First-principles data

As2Ni3Sr [C2/m]
functional: DFT (r2SCAN)
remark: metallic, and in good metals electrons carry most of the heat
Pugh's ductility index (B/G): 2.46
P-wave velocity VP: 4.22 km s⁻¹
shear wave velocity: 2.17 km s⁻¹
mean sound speed: 2.43 km s⁻¹
T_Debye: 283 K
glass limit of κ_lat: 0.73 W/(m·K)